Simulation summary

Q: What does AM05 give for InSn2Au [I4/mmm]?
A: The unit cell volume is 185.6 Å³ and the number of atoms in the cell is 8.

Task: estimate the r²SCAN result for KCu4S3 [P4/mmm].
Answer: cell volume (Z = 1) 138.3 Å³ and volume per atom 17.29 Å³

Q: What does MACE-MPA-0 (machine-learned potential) give for PdCs2O2 [Cmc21]?
A: The cell volume V (20 atoms) is 443.3 Å³.

Q: What does MACE-MPA-0 (machine-learned potential) give for Zr2HfSe6 [P-3m1]?
A: The volume of the unit cell (Z = 1) is 212.5 Å³.